Calculated properties

Q: What does r²SCAN with HSE06 band edges give for V3Si on a Si(001) substrate, with segregated La (remark: this method failed its lab check)?
A: The n-type Schottky barrier is 0.35 eV and the p-type Schottky barrier is 0.77 eV.

Task: estimate the r²SCAN with HSE06 band edges result for NiSi on GaSb(110) (remark: this method failed a lab check: a barrier's change between two contacts on one III–V crystal; this method failed a lab check: a barrier's change between two nitrides or other such compounds on Si or Ge).
Answer: n-type Schottky barrier 0.29 eV and p-type Schottky barrier 0.25 eV